At the DFT (LDA) level, Co4Pt5Cu (No. 123) (+2% equibiaxial strain in (001)) shows an average DOS within approximately ±0.2 eV of the Fermi level of 1.114 states/eV per atom, a spin polarization P close to the Fermi level of -55.92 %, a maximum local spin moment of 1.867 μ_B, a MAE (positive for easy axis) of 0.445 meV per atom, a MAE density (easy axis if positive) of 5.542 MJ/m³ and an element-resolved orbital moment for the most magnetic element of 0.082 μ_B. According to r2SCAN shifted to the HSE06 gap, Ba2Ag2TeSF2 (P4mm) has an index of refraction at 589 nm for light polarized perpendicular to the c-axis of 2.53 and a refractive index along the c axis at 589 nm of 2.44. At the DFT-r2SCAN level, amorphous Co0.85B0.15 (remark: a learned potential made the glass) shows a ρ of 8.53 g/cm3. According to r2SCAN+rVV10, K2In3Cl8 (No. 12) has an indium 5s density of states at the Fermi energy per eV per indium atom of 0.47, an indium 5p density of states at the Fermi energy per eV per indium atom of 0.009 and a chlorine 3p density of states at the Fermi energy per eV per chlorine atom of 0.084. According to LDA (VWN), VSb2 (I4/mcm) (on the lattice of FeSb2) has an average DOS within approximately ±0.2 eV of the Fermi level of 0.935 states/eV per atom. According to r2SCAN+U, MnPtTeO6 (P-31c) has an average Mn vibrational frequency ωav of 170 cm⁻¹, an average Pt vibrational frequency ωav of 204 cm⁻¹, an average Te vibrational frequency ωav of 252 cm⁻¹ and an average O vibrational frequency ωav of 480 cm⁻¹. According to DFT-r2SCAN, CaLaNi6Pt2B2 (No. 191) has a calcium 3d density of states at the Fermi energy per eV per calcium atom of 0.18, a lanthanum 5d density of states at the Fermi energy per eV per lanthanum atom of 0.26, a lanthanum 4f density of states at the Fermi energy per eV per lanthanum atom of 0.027, a nickel 3d density of states at the Fermi energy per eV per nickel atom of 0.32, a platinum 5d density of states at the Fermi energy per eV per platinum atom of 0.34 and a boron 2p density of states at the Fermi energy per eV per boron atom of 0.20. According to DFT-r2SCAN, Ta(PO4)2 (No. 62) has a ΔE_hull of 106 meV per atom, a crystal binding energy relative to isolated atoms of 5.76 eV atom⁻¹, a mass density of 4.09 g/cm3 and a ΔEf with SOC of -2.356 eV atom⁻¹.